Simulation summary

## TiPtPdZn in I-4m2, on the lattice of ScPtPdZn
revTPSS results
N(E) within ~0.2 eV of EF: 0.616 states/eV per atom
Fermi velocity averaged over the Fermi surface: 2.159 10⁵ m/s